According to r2SCAN+U, CoSO4 (Cmcm) has a magnetic moment of 0.00 μ_B/atom.

According to r2SCAN, rutile SnO2 (P4_2/mnm) has a Fröhlich α (electrons) of 1.01, a polaron binding energy E_pol (electron) of 73 meV, a polaron effective mass m*_p (electron) of 0.26 m0, a valence-band Fröhlich constant of 2.63, a hole polaron binding energy of 196 meV and a polaron-renormalised hole mass of 2.6 m0.

At the HSE06 level, a (110)-oriented surface of Au-Ag-In compound AuAgIn (I4mm) (12.6 Å thick film) (remark: doubtful: it includes the strain energy of another functional's geometry) shows a specific surface energy of 0.43 J/m2.

According to PET-OMat-S (machine-learned potential), Sn3Pb4SeTe6 (C2/m) has a modulus of rigidity (Hill average) of 18.19 GPa, a VRH Young's modulus of 47.26 GPa, a ν_VRH of 0.299, a v_L (polycrystal) of 2.981 km/s, a polycrystalline transverse sound velocity of 1.595 km/s and a Θ_D (elastic) of 164.2 K.

According to r2SCAN+rVV10, F-43m CuI(110) on I-42d CuInTe2(110) has a work of separation (WoS) of 0.66 J/m2, a distance between the closest film and substrate atoms of 2.52 Å and a dipole at the interface of -0.02 eV.

At the r2SCAN level, the Y-Ni-Ga compound YNi2Ga5 (Immm) shows a stiffness coefficient c44 of 46.5 GPa, a stiffness coefficient c55 of 50.0 GPa and a stiffness coefficient c66 of 64.6 GPa.

At the r2SCAN+rVV10 level, orpiment (As2S3) (P21/c) shows a magnetic moment of 0.00 μ_B/atom.

According to r2SCAN, the Ca-Sc-Pt compound CaSc3Pt8 (R3m) has a volume-specific absorption cross-section σ_abs/V of a small sphere in H₂O (400–700 nm) of 12 μm²/μm³ and a volume-specific absorption cross-section σ_abs/V of a small sphere in H₂O (700–1350 nm) of 4.0 μm²/μm³.

At the r2SCAN level, Y2(CN2)3 (R-3c) (at 300 K) shows a 50% quantile of the κ_L-weighted phonon frequency distribution for a 100 nm grain size of 63 cm^-1.

According to r2SCAN, VOs (Pm-3m) has an interband ε_2 at 3 eV of 31 and an interband ε_2 at 5 eV of 12.

At the r2SCAN+rVV10 level, P63mc GaN(10-10) on R3m Sb2TeSe2(0001) shows a work of interfacial separation of 0.45 J/m2 and a shortest nearest-neighbor distance across the interface of 2.94 Å.

According to r2SCAN, ordered Ba0.5Sr0.5Al (Amm2) has a spectral position of the reflectivity minimum of 580 nm and a minimum reflectance of the dip of 39 %.